## Ni₃Ge₂ in No. 59
r2SCAN, harmonic results
upper-to-lower edge frequency ratio of the lowest phonon band gap (r2SCAN, 1 if no gap): 1
r2SCAN zero-point vibrational energy: 33.2 meV/atom
r2SCAN vibrational entropy at 298 K: 159.5 J/(mol K)

## glassy Ge₄₈In₁₃Se₂₇Te₁₂
r2SCAN+rVV10 results
remark: a learned potential made the glass
S_vib(300 K): 4.93 k_B per atom
phonon zero-point energy: 25.4 meV/atom

## Ba₃Ir₂O₉ in No. 167
r²SCAN results
phonon entropy Sph(50 K): 42 J/(mol K)
phonon entropy Sph(100 K): 116 J/(mol K)
phonon entropy Sph(200 K): 248 J/(mol K)
phonon entropy Sph(298 K): 350 J/(mol K)
phonon entropy Sph(600 K): 566 J/(mol K)
phonon entropy Sph(1000 K): 736 J/(mol K)

## PdCu2Al in P4/mmm
r²SCAN results
frequency of the lowest Γ-point optical mode (negative values denote imaginary frequencies): 141.7 cm^-1
orientation-averaged linear thermal expansion coefficient αL(300 K): 13.13 ×10⁻⁶ K⁻¹
mode-averaged Grüneisen parameter at room temperature: 2.135
Cp(300 K): 96.60 J/(mol K)
entropy at 298.15 K: 127.60 J/(mol K)